DFT results

At the MS2 level, HfCuGa [P63/mmc, #194] shows a volume of the conventional unit cell (6 atoms) of 93.90 Å³ and a volume per atom of 15.65 Å³.

According to B3LYP, NaLiMgAlBTe5 [C2221] has a volume of the conventional unit cell of 1226 Å³ and a number of formula units Z of 4.

At the DFT (r2SCAN) level, Ti2Nb3B6 [Cmmm, #65] shows a volume of the conventional unit cell of 230.3 Å³, a number of atoms in the cell of 22 and a volume per atom of 10.47 Å³.

At the r2SCAN+rVV10 level, Pu2ICl3 [C2/m, #12] shows a volume of the conventional unit cell of 806.9 Å³ and a number of formula units Z of 4.

At the PET-OMAD-S (machine-learned potential) level, SnGeSi4C4 [Cm] shows a volume of the conventional unit cell (20 atoms) of 260.2 Å³.

At the DFT (PBEsol) level, FeCoNi8 [P4/m] shows a volume of the conventional unit cell of 104.6 Å³ and a number of formula units Z of 1.

At the DFT (r2SCAN) level, Sr2Bi2O7 [Imma] shows a volume of the conventional unit cell of 667.5 Å³ and a number of formula units Z of 4.

According to DFT (PBEsol), NbWMo3 [I4mm, #107] has a volume of the conventional unit cell (Z = 2) of 158.0 Å³.

At the PET-OMat-S (machine-learned potential) level, 2H-barium manganite [P63/mmc, #194] shows a volume of the conventional unit cell (10 atoms) of 144.1 Å³ and a volume per atom of 14.41 Å³.

According to r2SCAN+rVV10, Sc4SeS3 [Cmmm, #65] has a volume of the conventional unit cell of 290.9 Å³, a number of formula units Z of 2 and a volume per atom of 18.18 Å³.

At the WC level, SrAs2S6 [P-31m] shows a volume of the conventional unit cell of 213.1 Å³ and a number of atoms in the cell of 9.

According to DFT (PBE), Tl6TaNbS4Se4 [Cmm2, #35] has a volume of the conventional unit cell of 1004 Å³ and a number of formula units Z of 2.

According to DFT (r2SCAN), BaAl2Ge2 [I4/mmm, #139] has a volume of the conventional unit cell (Z = 2) of 237.9 Å³ and a volume per atom of 23.79 Å³.

According to DFT (r2SCAN), γ′-WCo3 has a volume of the conventional unit cell of 45.28 Å³ and a number of formula units Z of 1.

According to r2SCAN+rVV10, Zn3F7 [Pmmm, #47] has a volume of the conventional unit cell of 130.8 Å³ and a number of formula units Z of 1.

According to PBEsol+D3(BJ), zinc-blende GaN [F-43m] has a volume of the conventional unit cell of 93.35 Å³ and a number of formula units Z of 4.